Within RPBE, cubic SrMnO$_{3}$ (Pm$\bar{3}$m) (remark: not the ground state) is found to have a magnetic moment of 3.07 μB/formula unit.

perovskite NaMnF$_{3}$ was studied in PBE+U, where its magnetic moment equals 0.00 μB per formula unit.

monoclinic MnCr$_{2}$S$_{4}$ (C2/m) was studied in WC (remark: other calculations of this phase find no net moment), where its magnetic moment equals 1.06 μB per formula unit.

Within r²SCAN, rhombohedral Sc$_{3}$AlO$_{6}$ (R$\bar{3}$) is found to have a total magnetic moment of 0.00 μB per formula unit.

K2Ba6CuTa3Nb6O30 (P2/m) was studied in r²SCAN, where its total spin moment per formula unit equals 0.00 μB.

Within r²SCAN, hexagonal Zr$_{3}$Nb$_{2}$Ge$_{3}$ (P6$_{3}$/mcm) is found to have a total magnetic moment of 0.00 μB per formula unit.

Within SCAN, TiAlSc2O6 (R32) (remark: another spin order may be lower) is found to have a magnetic moment of 1.0 μB/formula unit.

rhombohedral Zn$_{2}$Al$_{3}$MnS$_{8}$ (R$\bar{3}$m) was studied in r²SCAN, where its magnetic moment equals 4.00 μB per formula unit.

Within r²SCAN, LiSr3OsO6 (C2/c) is found to have a magnetic moment of 0.00 μB per formula unit.

rhombohedral TiTa$_{4}$N$_{3}$ (R$\bar{3}$m) was studied in r²SCAN, where its net moment equals 0.00 μB/formula unit.

orthorhombic ZnAl$_{2}$Si$_{2}$ (Pmma) was studied in r²SCAN, where its magnetic moment equals 0.00 μB/formula unit.

Within r²SCAN, AgCdF3 (#161) is found to have a total magnetic moment of 0.00 μB per formula unit.

orthorhombic CoNiSi$_{2}$ (Pmn2$_{1}$) was studied in r²SCAN (remark: the magnetic order is undecided), where its net magnetic moment equals 0.15 μB per formula unit.

tetragonal W$_{3}$ReSi$_{8}$ (P4/mmm) was studied in r²SCAN, where its net moment equals 0.00 μB/formula unit.

La2CoReO6 (#14) was studied in r²SCAN (remark: the magnetic order is undecided), where its net magnetic moment equals 0.00 μB per formula unit.

SbIF2 (Amm2) was studied in rev-vdW-DF2, where its magnetic moment per formula unit equals 0.00 μB.

tetragonal TiVO$_{4}$ (P$\bar{4}$2$_{1}$m) was studied in PBEsol (remark: other calculations of this phase find no net moment), where its total spin moment equals 1.00 μB per formula unit.

Within r²SCAN, rhombohedral SrSn(CO$_{3}$)$_{2}$ (R3m) is found to have a total spin moment of 0.00 μB/formula unit.

Fe5Co6Ga (Immm) was studied in r²SCAN, where its magnetic moment equals 24.87 μB per formula unit.

Within PBEsol, monoclinic Mn$_{4}$PdPtNi$_{6}$ (C2/m) (remark: doubtful: it relaxed to a cell whose proportions differ from the given one's by over 8%; another spin order may be lower) is found to have a net moment of 16.90 μB/formula unit.

Within r²SCAN, CdMnTe2 (R3m) (remark: not the ground state) is found to have a magnetic moment per formula unit of 5.0 μB.

tetragonal MnPtCo$_{2}$ (P4mm) was studied in optB88-vdW (remark: another spin order may be lower), where its net moment m per formula unit equals 6.64 μB.

Within PBEsol, rhombohedral La$_{2}$NiZrO$_{6}$ (R$\bar{3}$) (remark: not the ground state) is found to have a total magnetic moment of 2.0 μB per formula unit.

Within r²SCAN+rVV10, orthorhombic Co$_{2}$PtNi (Cmmm) (remark: another spin order may be lower) is found to have a magnetic moment of 4.95 μB per formula unit.

CoAg (R-3m) was studied in PBEsol (remark: another spin order may be lower), where its magnetic moment per formula unit equals 1.79 μB.

Within r²SCAN, triclinic Li$_{2}$Mg$_{27}$Zn$_{8}$Hf$_{2}$O$_{40}$ (P1) is found to have a magnetic moment of 0.00 μB/formula unit.

Within HSEsol, C40 NbSi$_{2}$ is found to have a total spin moment per formula unit of 0.00 μB.

Within LDA, tetragonal MnFeNi$_{6}$ (P4/mmm) is found to have a net magnetic moment of 9.71 μB per formula unit.

Within r²SCAN, tetragonal Zr$_{2}$Be$_{2}$In (P4/mbm) is found to have a net moment of 0.00 μB/formula unit.

cubic TiFeOs$_{2}$ (Fm$\bar{3}$m) was studied in r²SCAN, where its net moment per formula unit equals 4.03 μB.

Within WC, tetragonal Ti$_{2}$FeAuCo$_{2}$Al$_{2}$ (P$\bar{4}$m2) (remark: not the ground state) is found to have a magnetic moment of 1.18 μB per formula unit.

Ca2Mg2SeS3 (P2/c) was studied in r²SCAN, where its total magnetic moment equals 0.00 μB per formula unit.